{"formula": "Fe₃S", "sg": "P4/nmm", "case": "double counting: fixed, bands: r2scan, kelvin: 600, wavelength: 5000", "xc": "r²SCAN+DMFT at 600 K with no U on the anions and a fixed double counting", "paramagnet's gap in DMFT's optics [eV]": 0.0, "reflectance at 5000 nm by DMFT [%]": 82, "absorption coefficient at 5000 nm by DMFT [per μm]": 26.4, "weight of the conductivity under 0.5 eV by DMFT, as a share of the bands' [%]": 84, "solar absorptance of a flat surface by DMFT [%]": 38, "daylight transmittance of a metal's 10 nm film by DMFT [%]": 27}